DFT results

| Crystal | Space group | Functional | Unit-cell volume (40 atoms) [Å³] |
|---|---|---|---|
| NaBa$_{2}$YTi$_{4}$O$_{12}$ | P2/c, No. 13 | HSE06 | 622.8 |